| formula | space group | theory | result |
|---|---|---|---|
| matlockite (PbClF) | P4/nmm | DFT (r2SCAN) | density of states effective mass for electrons 0.45 m_0; effective density of states for electrons at room temperature 7.7e+18 cm^-3; E$_{CB2}$ − E$_{CB1}$ 1.53 eV; hole effective mass m$_h$* 1.2 m_0; hole DOS mass m$_{dh}$ 6.1 m_0; valence-band effective DOS at room temperature 3.8e+20 cm^-3 |
| Sr$_6$AsN$_2$Cl$_3$ | C2/m, #12 | r2SCAN+rVV10 | density of states effective mass for electrons 1.4 m_0; effective density of states for electrons at room temperature 4.1e+19 cm^-3; E$_{CB2}$ − E$_{CB1}$ 0.37 eV; hole effective mass m$_h$* 6.5 m_0; hole DOS mass m$_{dh}$ 8.0 m_0; valence-band effective DOS at room temperature 5.7e+20 cm^-3 |
| La2ONAt | C2/m | r2SCAN+rVV10 | density of states effective mass for electrons 0.47 m_0; effective density of states for electrons at room temperature 8e+18 cm^-3; E$_{CB2}$ − E$_{CB1}$ 0.80 eV; hole effective mass m$_h$* 6.3 m_0; hole DOS mass m$_{dh}$ 11 m_0; valence-band effective DOS at room temperature 8.6e+20 cm^-3 |
| C$_{13}$H$_{20}$ClN$_3$O$_2$ | P$\bar{1}$, #2 | r2SCAN+rVV10 | density of states effective mass for electrons 5.9 m_0; effective density of states for electrons at room temperature 3.6e+20 cm^-3; E$_{CB2}$ − E$_{CB1}$ 0.34 eV; hole DOS mass m$_{dh}$ 14 m_0; valence-band effective DOS at room temperature 1.3e+21 cm^-3; energy separation between the two highest valence bands 0.11 eV |
| Ra2LaRuO6 | Fm-3m, no. 225 | DFT (r2SCAN) | density of states effective mass for electrons 1.4 m_0; effective density of states for electrons at room temperature 4.1e+19 cm^-3; gap to the next-higher conduction band in the same spin channel 0.45 eV; hole effective mass m$_h$* 2.9 m_0; hole DOS mass m$_{dh}$ 3.6 m_0; valence-band effective DOS at room temperature 1.7e+20 cm^-3 |
| TlHIBr | R3m, #160 | r2SCAN+rVV10 | density of states effective mass for electrons 0.84 m_0; effective density of states for electrons at room temperature 1.9e+19 cm^-3; E$_{CB2}$ − E$_{CB1}$ 1.43 eV; hole effective mass m$_h$* 2.7 m_0; hole DOS mass m$_{dh}$ 11 m_0; valence-band effective DOS at room temperature 8.6e+20 cm^-3 |
| BaSr$_2$MnO$_5$ | I4/mcm, #140 | r2SCAN+U | density of states effective mass for electrons 29 m_0; effective density of states for electrons at room temperature 3.9e+21 cm^-3; gap to the next-higher conduction band in the same spin channel 0.00 eV; hole effective mass m$_h$* 1.7 m_0; hole DOS mass m$_{dh}$ 2.4 m_0; valence-band effective DOS at room temperature 9.1e+19 cm^-3 |
| CsAuO | I4/mmm, #139 | r2SCAN+rVV10 | density of states effective mass for electrons 0.37 m_0; effective density of states for electrons at room temperature 5.7e+18 cm^-3; E$_{CB2}$ − E$_{CB1}$ 0.68 eV; hole effective mass m$_h$* 6.2 m_0; hole DOS mass m$_{dh}$ 12 m_0; valence-band effective DOS at room temperature 1e+21 cm^-3 |
| vanadium monoselenide | P6$_3$/mmc, #194 | DFT (r2SCAN) | density of states effective mass for electrons 5.5 m_0; effective density of states for electrons at room temperature 3.3e+20 cm^-3; gap to the next-higher conduction band in the same spin channel 0.00 eV; hole effective mass m$_h$* 2.7 m_0; hole DOS mass m$_{dh}$ 5.2 m_0; valence-band effective DOS at room temperature 2.9e+20 cm^-3 |
| Cs$_4$Fe$_2$O$_5$ | C2/c, #15 | r2SCAN+U | density of states effective mass for electrons 1.3 m_0; effective density of states for electrons at room temperature 3.6e+19 cm^-3; gap to the next-higher conduction band in the same spin channel 0.13 eV; hole effective mass m$_h$* 15 m_0; hole DOS mass m$_{dh}$ 12 m_0; valence-band effective DOS at room temperature 9.9e+20 cm^-3 |
| RbInBiH | R3m, #160 | r2SCAN+rVV10 | density of states effective mass for electrons 0.052 m_0; effective density of states for electrons at room temperature 3e+17 cm^-3; E$_{CB2}$ − E$_{CB1}$ 2.74 eV; hole effective mass m$_h$* 0.44 m_0; hole DOS mass m$_{dh}$ 2.3 m_0; valence-band effective DOS at room temperature 8.7e+19 cm^-3 |
| CaY$_2$S$_4$ | Cmcm, #63 | DFT (r2SCAN) | density of states effective mass for electrons 0.78 m_0; effective density of states for electrons at room temperature 1.7e+19 cm^-3; E$_{CB2}$ − E$_{CB1}$ 0.02 eV; hole effective mass m$_h$* 0.91 m_0; hole DOS mass m$_{dh}$ 1.4 m_0; valence-band effective DOS at room temperature 4.3e+19 cm^-3 |
| KLiMnO$_2$ | C2/m, #12 | r2SCAN+U | density of states effective mass for electrons 0.50 m_0; effective density of states for electrons at room temperature 8.8e+18 cm^-3; gap to the next-higher conduction band in the same spin channel 1.73 eV; hole effective mass m$_h$* 8.9 m_0; hole DOS mass m$_{dh}$ 13 m_0; valence-band effective DOS at room temperature 1.2e+21 cm^-3 |
| Rb$_2$Pu$_3$O$_8$(SeO$_3$)$_2$ | P$\bar{1}$, #2 | DFT (r2SCAN) | density of states effective mass for electrons 13 m_0; effective density of states for electrons at room temperature 1.2e+21 cm^-3; gap to the next-higher conduction band in the same spin channel 0.21 eV; energy of the opposite-spin conduction band minimum above the CBM 0.44 eV; hole effective mass m$_h$* 7.6 m_0; hole DOS mass m$_{dh}$ 5.3 m_0 |
| Na$_5$SrNbP$_4$ | Cc, #9 | DFT (r2SCAN) | density of states effective mass for electrons 1.0 m_0; effective density of states for electrons at room temperature 2.5e+19 cm^-3; E$_{CB2}$ − E$_{CB1}$ 0.40 eV; hole effective mass m$_h$* 5.5 m_0; hole DOS mass m$_{dh}$ 10 m_0; valence-band effective DOS at room temperature 8.2e+20 cm^-3 |
| Sr$_2$GaVO$_6$ | Fm$\bar{3}$m, #225 | DFT (r2SCAN) | density of states effective mass for electrons 5.1 m_0; effective density of states for electrons at room temperature 2.9e+20 cm^-3; E$_{CB2}$ − E$_{CB1}$ 0.29 eV; hole effective mass m$_h$* 1.8 m_0; hole DOS mass m$_{dh}$ 5.1 m_0; valence-band effective DOS at room temperature 2.9e+20 cm^-3 |
| Sr$_2$NiF$_7$ | P2$_1$/c, #14 | r2SCAN+U | density of states effective mass for electrons 16 m_0; effective density of states for electrons at room temperature 1.6e+21 cm^-3; gap to the next-higher conduction band in the same spin channel 0.00 eV; energy of the opposite-spin conduction band minimum above the CBM 1.48 eV; hole effective mass m$_h$* 7.2 m_0; hole DOS mass m$_{dh}$ 8.0 m_0 |
| Cs$_3$Y(BO$_3$)$_2$ | P$\bar{3}$m1, #164 | DFT (r2SCAN) | density of states effective mass for electrons 0.63 m_0; effective density of states for electrons at room temperature 1.2e+19 cm^-3; E$_{CB2}$ − E$_{CB1}$ 1.26 eV; hole effective mass m$_h$* 2.6 m_0; hole DOS mass m$_{dh}$ 4.2 m_0; valence-band effective DOS at room temperature 2.2e+20 cm^-3 |
| MgV$_2$O$_2$F$_6$ | P1, #1 | r2SCAN+U | density of states effective mass for electrons 5.0 m_0; effective density of states for electrons at room temperature 2.8e+20 cm^-3; gap to the next-higher conduction band in the same spin channel 0.83 eV; energy of the opposite-spin conduction band minimum above the CBM 0.86 eV; hole effective mass m$_h$* 10 m_0; hole DOS mass m$_{dh}$ 15 m_0 |
| Rb$_2$SmErS$_4$ | P2/m, #10 | r2SCAN+rVV10 | density of states effective mass for electrons 1.2 m_0; effective density of states for electrons at room temperature 3.1e+19 cm^-3; E$_{CB2}$ − E$_{CB1}$ 0.01 eV; hole effective mass m$_h$* 0.88 m_0; hole DOS mass m$_{dh}$ 1.7 m_0; valence-band effective DOS at room temperature 5.7e+19 cm^-3 |
| BiPaO$_4$ | I4$_1$/amd, #141 | DFT (r2SCAN) | density of states effective mass for electrons 10 m_0; effective density of states for electrons at room temperature 8e+20 cm^-3; E$_{CB2}$ − E$_{CB1}$ 0.00 eV; hole effective mass m$_h$* 0.98 m_0; hole DOS mass m$_{dh}$ 3.4 m_0; valence-band effective DOS at room temperature 1.6e+20 cm^-3 |
| NpHCl$_2$ | P6$_3$/mmc, #194 | r2SCAN+rVV10 | density of states effective mass for electrons 15 m_0; effective density of states for electrons at room temperature 1.5e+21 cm^-3; gap to the next-higher conduction band in the same spin channel 0.00 eV; hole effective mass m$_h$* 14 m_0; in-plane effective mass of holes 9.3 m_0; hole DOS mass m$_{dh}$ 18 m_0 |
| C8H12N2NiO4S | Pmc21 | r2SCAN+rVV10 | density of states effective mass for electrons 9.4 m_0; effective density of states for electrons at room temperature 7.3e+20 cm^-3; gap to the next-higher conduction band in the same spin channel 0.00 eV; energy of the opposite-spin conduction band minimum above the CBM 0.83 eV; hole effective mass m$_h$* 4.7 m_0; hole DOS mass m$_{dh}$ 6.6 m_0 |
| Li$_2$InGaSe$_4$ | I$\bar{4}$, #82 | r2SCAN+rVV10 | density of states effective mass for electrons 0.26 m_0; effective density of states for electrons at room temperature 3.4e+18 cm^-3; E$_{CB2}$ − E$_{CB1}$ 0.99 eV; hole effective mass m$_h$* 0.92 m_0; hole DOS mass m$_{dh}$ 1.1 m_0; valence-band effective DOS at room temperature 2.7e+19 cm^-3 |